First-principles data

r²SCAN run on SrAu4Ga2Sn (space group R-3m) finished: NN Au–Ga separation = 2.56 angstrom, NN Au–Sn separation = 2.90 angstrom, NN Sr–Au separation = 3.28 angstrom
r²SCAN run on wurtzite LiBr (space group P63mc) finished: modulus of rigidity = 7 GPa, modulus of elasticity in tension = 19 GPa [measured: LiBr (NaCl structure, Fm-3m): Young's modulus = 37.67 GPa (polycrystal, 298 K, Voigt-Reuss-Hill average of single-crystal constants, from single-crystal elastic constants); LiBr (rock salt, Fm-3m): shear modulus = 14.7 GPa (300 K, Hill average of single-crystal elastic constants, ultrasonic pulse)]
r²SCAN+rVV10 run on monoclinic Ba6AsP2 (space group C2/m) finished: modulus of rigidity = 7.1 GPa, modulus of elasticity in tension = 18.1 GPa, Poisson's ratio ν = 0.28, volumetric mass density = 3.61 g/cm^3, bulk modulus = 12.4 GPa, universal anisotropy = 2.2
r²SCAN+U run on monoclinic BiMnFeCmO6 (space group P2_1) finished: avg. Bader vol. (Bi) = 16.5 Å3, avg. Bader vol. (Mn) = 6.7 Å3, avg. Bader vol. (Fe) = 8.7 Å3, average QTAIM atomic volume of Cm = 16.1 Å3, avg. Bader vol. (O) = 11.6 Å3
r²SCAN+rVV10 run on Mo (110) deposited on LaAlO3 (11−20) (rhombohedral perovskite structure) finished: interfacial distance = 1.81 angstrom
r²SCAN with HSE06's shift run on non-crystalline 32.5Al2O3–50.3HfO2–17.2ZrO2 (mol%) (remark: a learned potential made the glass) finished: calculated optical band gap (Tauc) = 5.521 eV, refractive index at a wavelength of 633 nm = 1.937
r²SCAN run on orthorhombic Ni2ZrB2 (space group Cmc2_1) finished: interband ε_2 at 3 eV = 12, interband ε_2 at 5 eV = 7.8
r²SCAN run on orthorhombic Sc4CaO6 (space group Cmcm) finished: Ca 3d contribution to N(E_F) in states per eV per Ca atom = 0.071, Sc 3d contribution to N(E_F) in states per eV per Sc atom = 0.76, O 2p contribution to N(E_F) in states per eV per O atom = 0.055
r²SCAN+rVV10 with HSE06 band edges run on K2S3 (110)/MnTe (0001) junction finished: hole barrier from K2S3 into MnTe = -1.19 eV, electron barrier from MnTe into K2S3 = 0.12 eV
r²SCAN run on Ca2LaSbO6 (space group Pc) finished: elastic constant C11 = 224 GPa, elastic constant C12 = 109 GPa, elastic constant C13 = 85.6 GPa, elastic constant C22 = 229 GPa, elastic constant C23 = 81.1 GPa, elastic constant C33 = 215 GPa
r²SCAN run on KSnH3 (space group P21/m) finished: electron effective mass m_e* at 8° to [101] = 0.67 m₀, effective mass of electrons along the crystallographic b axis = 0.71 m₀, electron effective mass m_e* at 14° to [10−1] = 0.87 m₀
r²SCAN run on Na4IrO5 (space group I4) finished: energy above the hull (EAH) = 75 meV per atom, cohesion energy = 3.96 eV/atom, volumetric mass density = 4.93 g/cm^3, SOC-corrected formation energy = -1.404 eV/atom